Calculated properties

crystal  space group  functional  result
Rb2Cu2PaSe4  C2/m  r²SCAN+rVV10  sizes of spin moments (with spin-orbit coupling, Pa) 0.89 μB
FeAu₂F₈  P2₁/c  r²SCAN+U  sizes of spin moments (with spin-orbit coupling, Fe) 3.99 μB; sizes of spin moments (with spin-orbit coupling, Au) 0.21 μB; net spin moment (with spin-orbit coupling) 4.02 μB per formula unit
CrPt₄Cu₃  I4/mmm  DFT (r2SCAN)  sizes of spin moments (with spin-orbit coupling, Cr) 2.90 μB; net spin moment (with spin-orbit coupling) 3.14 μB per formula unit
Tl2InUTe4  P2/m  r²SCAN+rVV10  sizes of spin moments (with spin-orbit coupling, U) 2.34 μB
MnNiRhPt  Pmmm  DFT (r2SCAN)  sizes of spin moments (with spin-orbit coupling, Mn) 3.79 μB; sizes of spin moments (with spin-orbit coupling, Ni) 0.83 μB; sizes of spin moments (with spin-orbit coupling, Pt) 0.17 μB; net spin moment (with spin-orbit coupling) 1.28 μB per formula unit
Fr₃VCl₆·4H₂O  Immm  r²SCAN+U  sizes of spin moments (with spin-orbit coupling, V) 1.54 μB; net spin moment (with spin-orbit coupling) 2.00 μB per formula unit
RbKPuO4  Cmcm  DFT (r2SCAN)  sizes of spin moments (with spin-orbit coupling, Pu) 1.63 μB
YbCoGaO₄  R3m  r²SCAN+U  sizes of spin moments (with spin-orbit coupling, Yb) 0.83 μB; sizes of spin moments (with spin-orbit coupling, Co) 2.51 μB
Sr₄Tl₃Pb  I4/mmm  DFT (r2SCAN)  sizes of spin moments (with spin-orbit coupling, Tl) 0.13 μB
RbPtNpS₃  Cmcm  r²SCAN+rVV10  sizes of spin moments (with spin-orbit coupling, Pt) 0.18 μB; sizes of spin moments (with spin-orbit coupling, Np) 2.75 μB
K₂MnAuS₄  Fddd  r²SCAN+rVV10  sizes of spin moments (with spin-orbit coupling, Mn) 2.26 μB; net spin moment (with spin-orbit coupling) 2.02 μB per formula unit
CmTlPo₂  R3̄m  r²SCAN+rVV10  sizes of spin moments (with spin-orbit coupling, Cm) 6.72 μB
Ti₂Pd₂Sn  R3̄m  DFT (r2SCAN)  sizes of spin moments (with spin-orbit coupling, Ti) 0.82 μB; net spin moment (with spin-orbit coupling) 2.07 μB per formula unit
BaPaBr6  C2/m  r²SCAN+rVV10  sizes of spin moments (with spin-orbit coupling, Pa) 0.89 μB; net spin moment (with spin-orbit coupling) 0.94 μB per formula unit
FeIrZn  Imm2  DFT (r2SCAN)  sizes of spin moments (with spin-orbit coupling, Fe) 3.20 μB; sizes of spin moments (with spin-orbit coupling, Ir) 0.58 μB; net spin moment (with spin-orbit coupling) 3.69 μB per formula unit
Tl2CoBr2F2  C2/m  r²SCAN+U+rVV10  sizes of spin moments (with spin-orbit coupling, Co) 2.53 μB
CsSrMn₂I₈  P3̄  r²SCAN+U+rVV10  sizes of spin moments (with spin-orbit coupling, Mn) 4.43 μB; net spin moment (with spin-orbit coupling) 9.09 μB per formula unit
TaNiPt₆  Fmmm  DFT (r2SCAN)  sizes of spin moments (with spin-orbit coupling, Ni) 0.64 μB
U₂PuN₃  Immm  DFT (r2SCAN)  sizes of spin moments (with spin-orbit coupling, U) 1.19 μB; sizes of spin moments (with spin-orbit coupling, Pu) 4.01 μB
Ti5NbSn2  P-4m2  DFT (r2SCAN)  sizes of spin moments (with spin-orbit coupling, Nb) 0.16 μB; net spin moment (with spin-orbit coupling) 4.51 μB per formula unit
V2FeNiIr2Al2  P-4m2  DFT (r2SCAN)  sizes of spin moments (with spin-orbit coupling, V) 0.48 μB; sizes of spin moments (with spin-orbit coupling, Fe) 2.33 μB; sizes of spin moments (with spin-orbit coupling, Ni) 0.63 μB; net spin moment (with spin-orbit coupling) 1.75 μB per formula unit
Np₄PuS₅  I4/m  DFT (r2SCAN)  sizes of spin moments (with spin-orbit coupling, Np) 3.48 μB; sizes of spin moments (with spin-orbit coupling, Pu) 4.70 μB
K₄Cm₂(CO₃)₃F₄  C2  DFT (r2SCAN)  sizes of spin moments (with spin-orbit coupling, Cm) 6.19 μB
Na₂MnTe₂  Ibam  r²SCAN+rVV10  sizes of spin moments (with spin-orbit coupling, Mn) 4.19 μB